Computed values

| Crystal | Symmetry | Functional | Result |
|---|---|---|---|
| Mg3S2Se | Immm | PBEsol+D3(BJ) | volume of the unit cell (Z = 2) 211.6 Å³ |
| SmRu2Si2 | I4/mmm | DFT-r2SCAN | unit cell volume (10 atoms) 169.5 Å³ |
| SrMg3Hg | P4/nmm | DFT-r2SCAN | unit cell volume 265.7 Å³; number of atoms in the cell 10 |
| SrAlSiH | P3m1 | DFT-r2SCAN | unit cell volume 76.60 Å³; number of formula units Z 1 |
| LaMg4Ni | Pmma | DFT-r2SCAN | volume of the conventional unit cell (Z = 2) 273.6 Å³ |
| HfTiN2 | C2/m | PET-MAD-S 1.6 (machine-learned potential) | unit-cell volume (16 atoms) 170.9 Å³ |
| Rb2NaCuCl6 | P-3m1 | r2SCAN+rVV10 | conventional cell volume 265.6 Å³; number of formula units Z 1; volume per atom 26.56 Å³ |
| SnBrF | P21/m | optB86b-vdW | unit cell volume 154.4 Å³; number of formula units Z 2; volume per atom 25.73 Å³ |
| Ta2C | I4/mcm | DFT-PBEsol | cell volume V (12 atoms) 152.6 Å³ |
| Al3PBiSb | P3m1 | DFT-PBEsol | unit cell volume (6 atoms) 163.8 Å³ |
| Lu2AlSn3O6 | C2/m | DFT-r2SCAN | cell volume (24 atoms) 359.9 Å³ |
| Cu2TlSe2 | I4/mmm | PET-OMat-S (machine-learned potential) | unit cell volume 215.1 Å³; number of atoms in the cell 10 |